* Zn6CuRh2 (No. 12): r²SCAN zz component of the Rh electric-field-gradient tensor in its principal axis system -3.97 ×10²¹ V/m², EFG asymmetry parameter η at the Rh site 0.30, zz component of the Cu electric-field-gradient tensor in its principal axis system 4.48 ×10²¹ V/m², EFG asymmetry parameter η at the Cu site 0.10, Cu NQCC (absolute value) 23.8 MHz, highest ν_NQR(Cu) 11.9 MHz